Computed values

Bi<sub>3</sub>Y<sub>3</sub>La<sub>3</sub>Te<sub>2</sub>Se (Cm, monoclinic); r2SCAN meta-GGA; calculated density 7.112 g/cc; mean NN distance 3.089 Å; a-axis lattice constant 7.804 Å; unit-cell parameter b 13.47 Å; lattice parameter c 7.753 Å; angle β between the conventional lattice vectors a and c 109.6 deg